* Zr5Si3B [P63/mcm]: a learned potential, harmonic, at constant volume, without any electrons' part, on a structure that the potential relaxed and DFT didn't harmonic heat capacity at 298 K by a learned potential 196.2 J/(mol K)
* cubic Ir4CrV3Ta8 [#221]: PBEsol+DMFT electronic heat capacity coefficient γ 27.02 mJ/(mol K²)
* cubic Co4Y3Ge4 [#217]: DFT-r2SCAN energy above hull 52 meV/atom, cohesive energy 4.81 eV/atom, states at Fermi level 0.38 per eV per atom, unenhanced Sommerfeld coefficient 9.8 mJ/(mol K²), density 6.96 g/cm³
* orthorhombic K3ZnNO3Cl4 [#62]: DFT-r2SCAN isochoric heat capacity (50 K) 113 J/(mol K), isochoric heat capacity (100 K) 187 J/(mol K), isochoric heat capacity (200 K) 232 J/(mol K), isochoric heat capacity (298 K) 251 J/(mol K), isochoric heat capacity (600 K) 277 J/(mol K), isochoric heat capacity (1000 K) 290 J/(mol K)
* monoclinic Sc6C2OS3 [#12]: DFT-r2SCAN energy above hull 27 meV/atom, cohesive energy 6.20 eV/atom, states at Fermi level 0.30 per eV per atom, unenhanced Sommerfeld coefficient 8.6 mJ/(mol K²), density 3.79 g/cm³
* tetragonal PtY2BaO5 [#127]: DFT-r2SCAN isochoric heat capacity (50 K) 41.4 J/(mol K), isochoric heat capacity (100 K) 99.0 J/(mol K), isochoric heat capacity (200 K) 159.3 J/(mol K), isochoric heat capacity (298 K) 186.3 J/(mol K), isochoric heat capacity (600 K) 213.3 J/(mol K), isochoric heat capacity (1000 K) 220.5 J/(mol K)
* rhombohedral AlCo8Fe4Si3 [#166]: DFT-r2SCAN energy above hull 0.0 meV/atom, cohesive energy 5.05 eV/atom, states at Fermi level 0.15 per eV per atom, unenhanced Sommerfeld coefficient 5.8 mJ/(mol K²), density 7.57 g/cm³
* monoclinic PrSc3B4O12: DFT-r2SCAN vibrational entropy (50 K) 18 J/(mol K), vibrational entropy (100 K) 70 J/(mol K), vibrational entropy (200 K) 194 J/(mol K), vibrational entropy (298 K) 306 J/(mol K), vibrational entropy (600 K) 568 J/(mol K), vibrational entropy (1000 K) 796 J/(mol K)